First-principles data

crystal & symmetry & theory & result \\
\hline
Sn₄Tl₄Ca₄LiNa₃ & P4̄3m, No. 215 & HSE06 & unit-cell volume 442.2 Å³; number of formula units Z 1 \\
CaGaSiH & P3m1 & r²SCAN & volume of the unit cell 68.93 Å³; number of formula units Z 1 \\
Sr2LaH5O & Imm2 & HSE06 & unit cell volume (Z = 2) 290.9 Å³ \\
YSiGeTaO₈ & I4̄m2, No. 119 & MACE-MPA-0 (machine-learned potential) & unit cell volume 285.9 Å³; number of atoms in the cell 24; volume per atom 11.91 Å³ \\
SnZnSi₂O₆ & C2/c, No. 15 & r²SCAN & cell volume 531.2 Å³; number of formula units Z 4 \\
Fe₁₁MgO₁₈ & P1, No. 1 & r2SCAN+U & volume of the conventional unit cell (30 atoms) 303.6 Å³ \\
Ga₂Sc₂Y₃N₇ & R3̄m, No. 166 & r2SCAN+D3(BJ)-ATM & unit-cell volume (hexagonal axes, 42 atoms) 507.5 Å³; volume per atom 12.08 Å³ \\
SnCdCs₂TeSe₃ & Cmm2, No. 35 & SevenNet-l3i5 (machine-learned potential) & unit-cell volume 1205 Å³; number of atoms in the cell 32 \\
Ti4Si2O11 & P-1 & r²SCAN & unit cell volume (17 atoms) 181.7 Å³ \\
LuLiTe₂ & P3̄m1, No. 164 & PET-MAD-S 1.6 (machine-learned potential) & conventional cell volume 109.6 Å³; number of atoms in the cell 4 \\
AlScAgLiSe₄ & Ama2, No. 40 & PET-MAD-S 1.6 (machine-learned potential) & unit cell volume 820.1 Å³; number of atoms in the cell 32 \\
LiBaIn3 & I-4m2 & r²SCAN & unit-cell volume (10 atoms) 289.4 Å³; volume per atom 28.94 Å³ \\
Mn₃GeS₄ & Pm3̄m, No. 221 & r2SCAN+rVV10 & cell volume V 140.1 Å³; number of atoms in the cell 8 \\
GaPdSc & Pnma, No. 62 & r²SCAN & unit cell volume (12 atoms) 206.9 Å³; volume per atom 17.24 Å³ \\
γ-trisilicon tetranitride & Fd3̄m, No. 227 & PW91 & volume of the unit cell (Z = 8) 478.1 Å³ \\
Sr₃BaO₄ & Pm3̄m, No. 221 & GGA-PBEsol & cell volume 143.6 Å³; number of formula units Z 1; volume per atom 17.96 Å³ \\
GaNiTi₄C₂ & P6̄m2, No. 187 & MS1 & unit cell volume (Z = 1) 103.2 Å³; volume per atom 12.91 Å³ \\
Sr3CaN2F2 & R-3m & r²SCAN & cell volume (hexagonal axes) 868.8 Å³; number of formula units Z 6 \\
BiSc₂Y₂Te₃ & Cmmm, No. 65 & HSE06 & conventional cell volume (Z = 2) 442.8 Å³ \\
AlMgB₄ & Immm, No. 71 & SevenNet-l3i5 (machine-learned potential) & unit-cell volume (12 atoms) 109.0 Å³; volume per atom 9.079 Å³ \\
MoSc₃N₄ & P2/c, No. 13 & r²SCAN & cell volume V 174.4 Å³; number of formula units Z 2; volume per atom 10.90 Å³ \\
Cd3ZnS3Te & R3m & GGA-PBEsol & unit cell volume (hexagonal axes) 610.1 Å³; number of atoms in the cell 24; volume per atom 25.42 Å³ \\
SnAlMg₂ & I4/mmm, No. 139 & optB86b-vdW & unit cell volume 170.4 Å³; number of atoms in the cell 8 \\
BiAsO4 & I41/a & LDA & unit-cell volume (24 atoms) 294.9 Å³ \\
CuBaF₄ & P4/mbm, No. 127 & r²SCAN & unit cell volume 195.5 Å³; number of atoms in the cell 12 \\
ilmenite-type ZnTiO3 & R-3 & r2SCAN+rVV10 & volume of the conventional unit cell (hexagonal axes, 30 atoms) 306.6 Å³ \\
Pd₄NiRu & Amm2, No. 38 & vdW-DF2 & volume of the conventional unit cell (12 atoms) 192.2 Å³; volume per atom 16.02 Å³ \\
Rh₆MgP₄ & P6̄m2, No. 187 & r2SCAN+rVV10 & cell volume (Z = 1) 149.9 Å³ \\
Sn2O & P42/mnm & PET-MAD-S 1.6 (machine-learned potential) & unit-cell volume 127.8 Å³; number of formula units Z 2; volume per atom 21.30 Å³ \\
Ti₃VC₂Si₂ & Pmm2, No. 25 & HISS & unit cell volume 103.5 Å³; number of formula units Z 1 \\
SnCaS₂ & I4₁/amd, No. 141 & vdW-DF-cx & unit cell volume 375.7 Å³; number of formula units Z 4; volume per atom 23.48 Å³ \\
VTiHfN₃ & Imm2, No. 44 & GGA-PBE & volume of the conventional unit cell 122.2 Å³; number of atoms in the cell 12 \\